beta-CoAl was studied in LDA, where its density of electronic states g(E) within roughly 0.2 eV on either side of the Fermi level equals 0.417 states/eV per atom, its ⟨vF⟩ equals 3.099 10⁵ m/s, its isotropically averaged Drude plasma energy equals 4.109 eV and its direction-averaged ρλ equals 16.51 10⁻¹⁶ Ω m².
Cd1 Hg2 S4 Zn1 (P-42m, #111) was studied in PBE, where its GH equals 19.45 GPa, its modulus of elasticity (Hill average) equals 52.29 GPa, its maximum zone-centre vibrational frequency of the computational cell equals 280.2 cm^-1, its alloy formation enthalpy from the P-43m parent compounds CdHg3S4 and Zn3CdS4 equals 6.414 meV atom⁻¹ and its isotropic Poisson ratio (VRH) equals 0.344.
In the lab, Mg3(BO3)2 (Pnnm) shows a density of 3.11 g/cm³ (kotoite). Mg3(BO3)2 (Pnnm) was studied in r2SCAN, where its volumetric mass density equals 3.10 g/cm³, its formation energy ΔEcp relative to the most competing phases equals -11 meV atom⁻¹ and its cohesive energy (E_coh) equals 6.03 eV per atom.
As measured, bulk Ga2O3 (β, monoclinic, C2/m) has a smallest direct gap of 4.76 eV. The (100) surface of β-Ga2O3 (C2/m) (6.1 Å film) was studied in PBE0@PBE, where its calculated direct gap Eg,dir equals 4.457 eV.
C3 Si2 Ti1 (I-4m2, #119) (+1% equibiaxial strain in (001)) was studied in PET-OMat-S (machine-learned potential), where its strain energy equals 2.229 meV atom⁻¹ and its average in-plane stress (tensile positive) equals 3.080 GPa.
Within PBE+D3(BJ), a two-dimensional (2D) nanosheet of Hf1 Se2 (P6_3/mmc, #194) (3 ML) is found to have a cleaving energy of 0.43 J/m^2.
Within PET-OMAD, quasi-harmonic to first order (on a structure that the potential relaxed and DFT didn't), Bi2 Mg5 Pb1 (R-3m, #166) is found to have an orientationally averaged coefficient of linear thermal expansion α at 300 K from a machine-learned interatomic potential of 18.5 ppm/°C, a MLIP-predicted mode-averaged Gruneisen parameter at T = 300 K of 1.41, an a-axis CTE at 300 K (MLIP) of 29.6 ppm/°C, a linear thermal expansivity parallel to b at T = 300 K (machine-learned force field) of 29.6 ppm/°C and an αc (300 K, MLIP) of -3.9 ppm/°C.
Within VASP (PBEsol with hybrid band edges), CuGaSe2 grown at 850 °C (anion share 1, Cu share 1) with N at a doping level of 10^19 cm⁻³ is found to have an acceptor binding energy of 0.0408 eV.
Within PET-OMAD-S (machine-learned potential), Ir2 La1 Si2 (I4/mmm, #139) is found to have a heat of formation of -1.08 eV per atom.
Within r2SCAN, TiO(SO4) (Cc) is found to have a clamped-ion dielectric permittivity ε(∞) of 3.65.
ordered K0.5Rb0.5H (P4/mmm, #123) was studied in PBEsol, where its volumetric mass density equals 2.176 g/cm³, its mean distance to the closest neighbouring atom equals 2.890 Å, its mean nearest-neighbour (NN) distance of rubidium for a coordination number of 6 equals 2.890 Å and its mean nearest-neighbour (NN) distance of potassium for a coordination number of 6 equals 2.890 Å.
When F2 H1 Li1 (R-3m) is measured, the density is 2.22 g/cm³. Within r2SCAN, F2 H1 Li1 (I-4m2, #119) is found to have a volumetric mass density of 1.84 g/cm³ and a cohesive energy (E_coh) of 3.83 eV per atom.